With hybrid DFT (HSE06), we obtain for monoclinic NaPaGeO₅ [C2/c] a calculated smallest direct gap of 5.34 eV, a calculated SOC-corrected band gap of 5.04 eV and a calculated lowest direct bandgap including spin-orbit interaction of 5.04 eV.

With hybrid DFT (HSE06), we obtain for ZnOs2O6 [P42/mnm] a calculated smallest direct gap of 1.48 eV.